Computed values

[DFT (r2SCAN)] GaB2N2P in No. 119: lowest optical phonon frequency at Γ (imaginary shown as negative) = 215.4 1/cm, mean phonon thermal conductivity κ_ph at a temperature of 300 K = 31.36 W m-1 K-1, phonon thermal conductivity perpendicular to the c-axis at 300 K = 37.32 W m-1 K-1, mean κ_lat of the monoisotopic crystal at T = 300 K = 32.97 W m-1 K-1
[hybrid DFT (HSE06)] CsBaPO4 in No. 11: calculated lowest direct bandgap = 6.28 eV
[r2SCAN shifted to the HSE06 gap] RbCuMgF6 in No. 74: static index of refraction (electronic only) = 1.55, ε_∞ = 2.42, real part of the complex refractive index at 589 nm = 1.60, zero-frequency electronic birefringence Δn(0) = 0.055, birefringence at 589 nm = 0.077, reciprocal dispersive power = 16
[DFT (r2SCAN)] SiSe in Cmc21: volumetric mass density = 3.48 g/cm3, energy above the convex hull of competing phases = 51 meV per atom, cohesive energy per atom = 3.94 eV per atom
[DFT (r2SCAN)] Hf2MoAu in P4/mmm (remark: without LO-TO splitting): ω_max(Γ) = 201 1/cm
[r2SCAN with HSE06 band edges] delafossite copper indium oxide in No. 166, Nd-for-In substitution, at the chemical potential limit most favorable to the defect: formation energy at the VBM for charge state 0 = 0.79 eV
[DD-RSH-CAM] matlockite-type strontium fluorochloride in No. 129, native Cl interstitial (remark: further charges may be stable): (+1/-1) thermodynamic transition level above the valence band edge = 3.64 eV, (+1/-1) thermodynamic transition level below the conduction band edge = 5.77 eV
[DFT (r2SCAN)] CsLiGd2O4 in No. 63: maximum sphere-projected spin moment = 6.85 μB, energy of the lowest competing magnetic order relative to the lowest altermagnetic order = -3.3 meV per magnetic atom
[r2SCAN + spin-orbit coupling] Li4P4O8N4H4·4H2O in No. 2, electrons: maximum PF/τ at 300 K = 3.2 ×10¹⁰ W/(m K² s), maximum PF/τ at 600 K = 8.8 ×10¹⁰ W/(m K² s), maximum PF/τ at 900 K = 15 ×10¹⁰ W/(m K² s)
[r2SCAN+rVV10] In0.67Sn0.33O1.665 glass (remark: a learned potential made the glass): average Born effective charge of In = 3.31 e, average Born effective charge of O = -2.13 e, average Born effective charge of Sn = 4.04 e
[hybrid DFT (HSE06)] chalcopyrite GaAlAs2: calculated lowest direct bandgap = 2.07 eV
[DFT (r2SCAN)] Mg8Zr in No. 139: interband ε_2 at 0.5 eV = 74, interband ε_2 at 0.75 eV = 62, interband ε_2 at 1 eV = 51, interband ε_2 at 1.25 eV = 52, interband ε_2 at 1.5 eV = 45, interband ε_2 at 2 eV = 32
[DFT (r2SCAN)] CaPtGe in No. 44 (remark: metallic, and in good metals electrons carry most of the heat): Pugh's ratio B/G = 2.18, longitudinal sound velocity = 4.22 km s⁻¹, S-wave velocity V_S = 2.25 km s⁻¹, Debye sound velocity v_D = 2.52 km s⁻¹, characteristic Debye temperature Θ = 277 K, minimum lattice thermal conductivity = 0.66 W m-1 K-1
[DFT (r2SCAN)] BiScS3 in R3c: rms vibrational amplitude of bismuth along a single axis at T = 0 K = 0.038 Å, rms vibrational amplitude of scandium along a single axis at T = 0 K = 0.048 Å, rms vibrational amplitude of sulfur along a single axis at T = 0 K = 0.055 Å
[r2SCAN+rVV10] V3InSb5 in No. 191: slope of ln(magnetic moment) vs. ln(volume) = 1.75, modulus of hydrostatic compression = 38.7 GPa
[r2SCAN+rVV10] Cd2Pb2Sb3 in C2/m: net magnetization = 0.00 Bohr magnetons per atom